compound; symmetry; functional; result
monoclinic C₄H₅LiO₆; P2₁; r²SCAN+rVV10; "shortest H–O bond length 0.98 angstrom; shortest H–C bond length 1.09 angstrom; shortest C–O bond length 1.22 angstrom; shortest Li–O bond length 1.91 angstrom"
rhombohedral Ti₂PN; R3̄m; r²SCAN+rVV10; magnetic moment per atom 0.00 Bohr magnetons per atom